First-principles data

PtLa6O12 (R-3, No. 148)
functional: r²SCAN
average on-site force constant of La: 183 N/m
average on-site force constant of Pt: 639 N/m
average on-site force constant of O: 132 N/m

HfAsO4F (C2/m, No. 12)
functional: r²SCAN
average on-site force constant of Hf: 369 N/m
average on-site force constant of As: 819 N/m
average on-site force constant of O: 299 N/m
average on-site force constant of F: 138 N/m

rock-salt cadmium sulfide
functional: r²SCAN
average on-site force constant of Cd: 65 N/m
average on-site force constant of S: 76 N/m

gallium antimonate (P2_1/c, No. 14)
functional: r²SCAN
average on-site force constant of Ga: 255 N/m
average on-site force constant of Sb: 601 N/m
average on-site force constant of O: 261 N/m

CeSrI4 (C2/c, No. 15)
functional: r²SCAN+U
average on-site force constant of Sr: 39 N/m
average on-site force constant of Ce: 79 N/m
average on-site force constant of I: 44 N/m

monoclinic LaTaO4 (P21/c)
functional: r²SCAN
average on-site force constant of La: 187 N/m
average on-site force constant of Ta: 473 N/m
average on-site force constant of O: 201 N/m

Li2Rb2GeO4 (P-1, No. 2)
functional: r²SCAN
average on-site force constant of Rb: 45 N/m
average on-site force constant of Li: 87 N/m
average on-site force constant of Ge: 582 N/m
average on-site force constant of O: 199 N/m

yttrium heptatantalate (P-6c2, No. 188)
functional: r²SCAN
average on-site force constant of Y: 139 N/m
average on-site force constant of Ta: 495 N/m
average on-site force constant of O: 248 N/m

Ba3Si2P4 (C2/c, No. 15)
functional: r²SCAN+rVV10
average on-site force constant of Ba: 66 N/m
average on-site force constant of Si: 200 N/m
average on-site force constant of P: 119 N/m

Gd2BaSe4 (Pnma, No. 62)
functional: r²SCAN+rVV10
average on-site force constant of Ba: 67 N/m
average on-site force constant of Gd: 118 N/m
average on-site force constant of Se: 88 N/m

SnMgCa (P4/nmm, No. 129)
functional: r²SCAN
average on-site force constant of Ca: 48 N/m
average on-site force constant of Mg: 68 N/m
average on-site force constant of Sn: 80 N/m

IrSb3S6 (P2_1/m, No. 11)
functional: r²SCAN+rVV10
average on-site force constant of Ir: 303 N/m
average on-site force constant of Sb: 123 N/m
average on-site force constant of S: 129 N/m

Al3Sr3N5 (P-1, No. 2)
functional: r²SCAN
average on-site force constant of Sr: 123 N/m
average on-site force constant of Al: 329 N/m
average on-site force constant of N: 226 N/m

trirutile-type lithium hexafluorogermanate
functional: r²SCAN
average on-site force constant of Li: 51 N/m
average on-site force constant of Ge: 613 N/m
average on-site force constant of F: 161 N/m

NiLaB3O7 (Cmme, No. 67)
functional: r²SCAN+U
average on-site force constant of La: 175 N/m
average on-site force constant of Ni: 249 N/m
average on-site force constant of B: 481 N/m
average on-site force constant of O: 354 N/m

Mo2Ag6O7ClF3 (P3m1, No. 156)
functional: r²SCAN
average on-site force constant of Ag: 49 N/m
average on-site force constant of Mo: 801 N/m
average on-site force constant of O: 221 N/m
average on-site force constant of Cl: 63 N/m
average on-site force constant of F: 86 N/m

KMnSe2O8 (P-1, No. 2)
functional: r²SCAN
average on-site force constant of K: 31 N/m
average on-site force constant of Mn: 306 N/m
average on-site force constant of Se: 906 N/m
average on-site force constant of O: 261 N/m

RbMgCl3 (P63/mmc)
functional: r²SCAN+rVV10
average on-site force constant of Rb: 20 N/m
average on-site force constant of Mg: 100 N/m
average on-site force constant of Cl: 62 N/m

lithium yttrium tungstate (P2/c, No. 13)
functional: r²SCAN
average on-site force constant of Li: 38 N/m
average on-site force constant of Y: 207 N/m
average on-site force constant of W: 815 N/m
average on-site force constant of O: 263 N/m

InSiO3 (P-31m)
functional: r²SCAN
average on-site force constant of In: 232 N/m
average on-site force constant of Si: 501 N/m
average on-site force constant of O: 321 N/m

CaFrBO3 (P2_13, No. 198)
functional: r²SCAN
average on-site force constant of Fr: 34 N/m
average on-site force constant of Ca: 157 N/m
average on-site force constant of B: 604 N/m
average on-site force constant of O: 279 N/m

B1 scandium nitride
functional: r²SCAN
average on-site force constant of Sc: 238 N/m
average on-site force constant of N: 197 N/m

PdGeSe3 (C2/m, No. 12)
functional: r²SCAN+rVV10
average on-site force constant of Pd: 175 N/m
average on-site force constant of Ge: 212 N/m
average on-site force constant of Se: 142 N/m

GaCu2F6 (Pnnm, No. 58)
functional: r²SCAN
average on-site force constant of Cu: 121 N/m
average on-site force constant of Ga: 336 N/m
average on-site force constant of F: 111 N/m

SnZnCa2O5 (Cmc2_1, No. 36)
functional: r²SCAN
average on-site force constant of Ca: 137 N/m
average on-site force constant of Zn: 189 N/m
average on-site force constant of Sn: 401 N/m
average on-site force constant of O: 179 N/m

ordered In0.5Al0.5As (R3m, No. 160)
functional: r²SCAN+rVV10
average on-site force constant of In: 150 N/m
average on-site force constant of Al: 142 N/m
average on-site force constant of As: 165 N/m

CuTeSeCl (P2_1/c, No. 14)
functional: r²SCAN+rVV10
average on-site force constant of Cu: 70 N/m
average on-site force constant of Te: 126 N/m
average on-site force constant of Se: 116 N/m
average on-site force constant of Cl: 63 N/m

PdCaF6 (P-31c, No. 163)
functional: r²SCAN
average on-site force constant of Ca: 130 N/m
average on-site force constant of Pd: 804 N/m
average on-site force constant of F: 148 N/m

beta-lead(II) oxide
functional: r²SCAN+rVV10
average on-site force constant of Pb: 146 N/m
average on-site force constant of O: 119 N/m

Mg4B6O12S (I-43m, No. 217)
functional: r²SCAN
average on-site force constant of Mg: 192 N/m
average on-site force constant of B: 493 N/m
average on-site force constant of O: 403 N/m
average on-site force constant of S: 152 N/m

Li12Na2KCsSi4O16 (I4/m, No. 87)
functional: r²SCAN
average on-site force constant of Cs: 66 N/m
average on-site force constant of K: 66 N/m
average on-site force constant of Na: 51 N/m
average on-site force constant of Li: 80 N/m
average on-site force constant of Si: 745 N/m
average on-site force constant of O: 263 N/m

FrClF4 (C2/c)
functional: r²SCAN
average on-site force constant of Fr: 29 N/m
average on-site force constant of Cl: 360 N/m
average on-site force constant of F: 87 N/m